| compound | symmetry | case | theory | remark | result |
|---|---|---|---|---|---|
| BaAgBiTe3 | P21/m | - | r2SCAN + spin-orbit coupling | The undoped crystal's own electrons and holes change the coefficient by 10 μV/K or more up to 10¹⁸ per cm³ at 300 K, up to 10¹⁹ at 600 K and up to 10²⁰ at 900 K, and the second set's often at heavier doping and lower temperature too. Those values, of which some even have their sign reversed, hang on the gap, and on giving electrons and holes the same relaxation time. r2SCAN usually makes a gap too narrow. HSE06 gives these bands a gap of 0.54 eV | undoped Seebeck coefficient (300 K) -292 μV/K; undoped Seebeck coefficient (600 K) -162 μV/K; undoped Seebeck coefficient (900 K) -117 μV/K |
| La2SiO5 | P21/c | (10-1) slab, top layer O, then 2 O, from the bulk band edges | HSE | - | surface ionization energy 6.91 eV |